DFT results

monoclinic Hg4MgSe2Te3 in C2/m was studied in SevenNet-0 (machine-learned potential), where its volume of the conventional unit cell (20 atoms) equals 540.0 Å³.
Within r2SCAN+U, monoclinic AgF6HgNi in C2/c is found to have a cell volume of 499.0 Å³, a number of formula units Z of 4 and a volume per atom of 13.86 Å³.
Within DFT-PBEsol, orthorhombic AlCoCuNi in Pmmm is found to have a unit cell volume (4 atoms) of 44.47 Å³ and a volume per atom of 11.12 Å³.
Within DFT (r2SCAN), tetragonal Ge2Pd2Tb in I4/mmm is found to have a cell volume of 181.9 Å³ and a number of atoms in the cell of 10.
Within DFT (LDA), monoclinic MgSSeZn in Pm is found to have a conventional cell volume (8 atoms) of 173.4 Å³.
Within LAK, orthorhombic BiCu3S3 in P212121 is found to have a volume of the unit cell (Z = 4) of 588.0 Å³.
PbRuO3 in I4/mcm was studied in MACE-MPA-0 (machine-learned potential), where its unit cell volume (Z = 4) equals 255.0 Å³ and its volume per atom equals 12.75 Å³.
trigonal BaCd2LaZn2 in P-3m1 was studied in BLYP, where its unit-cell volume (Z = 1) equals 176.5 Å³.
Within PET-OMat-S (machine-learned potential), Mg4Pd3Zn in R-3m is found to have a unit-cell volume (hexagonal axes, Z = 3) of 396.9 Å³ and a volume per atom of 16.54 Å³.
Within r2SCAN-L, hexagonal Al4CaPt6Sr in P6/mmm is found to have a unit cell volume (12 atoms) of 218.2 Å³ and a volume per atom of 18.18 Å³.
Within PET-MAD-S 1.6 (machine-learned potential), trigonal AsIn4PSb2 in P3m1 is found to have a unit cell volume (8 atoms) of 246.9 Å³.
orthorhombic CN2VZr2 in Imm2 was studied in r2SCAN+rVV10, where its volume of the unit cell (Z = 2) equals 135.0 Å³ and its volume per atom equals 11.25 Å³.
Within r2SCAN+SOC, HfV3 in Fm-3m is found to have a unit cell volume of 244.0 Å³ and a number of formula units Z of 4.
tetragonal F4LiSc in I4/mcm was studied in DFT (r2SCAN), where its cell volume (24 atoms) equals 248.2 Å³.
Within DFT (r2SCAN), monoclinic Ac5N6Np in C2/m is found to have a volume of the unit cell (24 atoms) of 471.8 Å³ and a volume per atom of 19.66 Å³.
Within DFT-PBEsol, cubic KO3Ta is found to have a volume of the conventional unit cell (Z = 1) of 63.55 Å³.
tetragonal BW2 in I4/mcm was studied in PET-OMat-S (machine-learned potential), where its unit cell volume (12 atoms) equals 149.2 Å³.
Within hybrid DFT (HSE06), orthorhombic Al2BeO6Sn in Pnma is found to have a volume of the unit cell of 368.0 Å³ and a number of atoms in the cell of 40.
GdOs2Al2B in P4/mmm was studied in DFT (r2SCAN), where its conventional cell volume equals 96.60 Å³ and its number of formula units Z equals 1.
Within DFT-PBEsol, orthorhombic Co2ReRu3 in Amm2 is found to have a unit cell volume (Z = 2) of 149.2 Å³.
tetragonal BeS2Zn in I-42d was studied in r2SCAN+rVV10, where its volume of the unit cell (Z = 4) equals 266.4 Å³.
vacancy-ordered double perovskite Cs2MoCl6 in Fm-3m was studied in r2SCAN+U, where its unit cell volume (Z = 4) equals 1124 Å³.
orthorhombic HfSe4Ti in Cmmm was studied in DFT (r2SCAN), where its volume of the unit cell equals 292.2 Å³, its number of formula units Z equals 2 and its volume per atom equals 24.35 Å³.
ZrPd5In4 in P4/mmm was studied in DFT (r2SCAN), where its cell volume V (10 atoms) equals 178.3 Å³ and its volume per atom equals 17.83 Å³.